- Ag2AlBS4 (I-4): r2SCAN+rVV10 net moment 0.00 μB/formula unit